DFT results

compound & space group & theory & remark & result \\
\hline
CrMnBa$_{2}$O$_{6}$ & Fm$\bar{3}$m & r2SCAN+U & - & volume of the conventional unit cell (40 atoms) 480.0 Å³ \\
ZnMg$_{5}$O$_{6}$ & P$\bar{6}$m2 & r2SCAN meta-GGA & - & cell volume V 132.1 Å³; number of formula units Z 1; volume per atom 11.01 Å³ \\
ZrTaTe6 & Pm & r2SCAN+D4 & - & conventional cell volume 228.6 Å³; number of formula units Z 1; volume per atom 28.57 Å³ \\
Ca$_{4}$P$_{2}$HBr & R$\bar{3}$m & DFT (PBEsol) & - & unit-cell volume (hexagonal axes, 24 atoms) 565.3 Å³ \\
ordered Hf$_{0.5}$Zr$_{0.5}$MoO$_{4}$ & C222 & DFT (PBE) & - & cell volume (24 atoms) 329.7 Å³ \\
SnCSi$_{8}$ & Cm & r2SCAN meta-GGA & - & volume of the unit cell (20 atoms) 377.6 Å³; volume per atom 18.88 Å³ \\
chalcopyrite CdSnAs2 & I-42d & DFT-LDA & - & unit-cell volume 434.4 Å³; number of formula units Z 4 \\
Al$_{11}$Ga$_{4}$Li$_{5}$O$_{10}$N$_{10}$ & Pmc2$_{1}$ & HSE06 hybrid DFT & - & volume of the conventional unit cell 833.6 Å³; number of formula units Z 2; volume per atom 10.42 Å³ \\
TaSi$_{2}$CGe$_{2}$ & Imm2 & BEEF-vdW & - & volume of the unit cell 217.5 Å³; number of formula units Z 2 \\
Hg2SSe & P3m1 & DFT (PBEsol) & - & volume of the unit cell 109.0 Å³; number of atoms in the cell 4 \\
HfAl$_{2}$BaO$_{6}$ & R32 & DFT (PBEsol) & - & cell volume (hexagonal axes) 323.6 Å³; number of formula units Z 3 \\
Gd3MgH4 & P4/mmm & r2SCAN meta-GGA & - & conventional cell volume 131.4 Å³; number of atoms in the cell 8 \\
HfSTe & P3m1 & r2SCAN+rVV10 & - & volume of the unit cell 79.53 Å³; number of formula units Z 1 \\
tetragonal Bi$_{2}$Pd & - & rev-vdW-DF2 & - & volume of the conventional unit cell (Z = 2) 149.2 Å³ \\
Ba$_{2}$SiF$_{8}$ & C2/m & SCAN+rVV10 & - & cell volume V 355.2 Å³; number of formula units Z 2 \\
VNa$_{3}$Se$_{4}$ & R3c & r2SCAN+rVV10 & - & unit-cell volume (hexagonal axes) 1162 Å³; number of atoms in the cell 48 \\
Mo$_{3}$Al & Fm$\bar{3}$m & vdW-DF3-opt2 & - & unit cell volume (16 atoms) 245.0 Å³ \\
ordered Mg$_{0.2}$Hg$_{0.4}$Zn$_{0.4}$S & C222$_{1}$ & DFT (PBEsol) & - & cell volume 890.3 Å³; number of atoms in the cell 40 \\
NbY$_{3}$O$_{7}$ & C222$_{1}$ & r2SCAN meta-GGA & - & unit-cell volume (Z = 4) 585.2 Å³ \\
ZnY$_{2}$GeO$_{6}$ & R3 & HISS+SOC & - & volume of the unit cell (hexagonal axes) 338.3 Å³; number of formula units Z 3 \\
B3AsSe6 & Pa-3 & r2SCAN meta-GGA & - & cell volume (80 atoms) 2334 Å³ \\
ScRuIrGa & F-43m & r2SCAN meta-GGA & - & unit cell volume 238.7 Å³; number of atoms in the cell 16 \\
Ge3Sb4 & P63/m & PET-OMat-S (machine-learned potential) & - & unit cell volume 476.7 Å³; number of formula units Z 2; volume per atom 34.05 Å³ \\
GaCsSe$_{2}$-mC64 & C2/c & r2SCAN+rVV10 & - & volume of the unit cell 2015 Å³; number of formula units Z 16 \\
Ga$_{4}$W$_{2}$Ta & C2/m & DFT (PBEsol) & - & conventional cell volume 214.4 Å³; number of formula units Z 2 \\
CsNaPo & P4/nmm & PET-MAD-S 1.6 (machine-learned potential) & - & unit cell volume (6 atoms) 255.2 Å³ \\
AlGaNAs & R3m & rev-vdW-DF2 & - & unit cell volume (hexagonal axes, 12 atoms) 200.6 Å³ \\
NbTaTi$_{2}$Ge$_{4}$As$_{4}$ & I4mm & TM & - & unit cell volume 393.7 Å³; number of formula units Z 2; volume per atom 16.40 Å³ \\
ZnMn$_{3}$SeTe$_{3}$ & P3m1 & PET-OMat-S (machine-learned potential) & - & cell volume V (Z = 1) 239.5 Å³ \\
Mn2CoIn & F-43m & DFT (PBEsol) & not the ground state & unit-cell volume 221.8 Å³; number of atoms in the cell 16; volume per atom 13.86 Å³ \\
Cd$_{4}$SeS$_{3}$ & Pm$\bar{3}$m & PET-OMat-S (machine-learned potential) & - & unit cell volume 172.8 Å³; number of formula units Z 1 \\
AuCd3 & P63cm & r2SCAN meta-GGA & - & cell volume V (Z = 6) 499.9 Å³ \\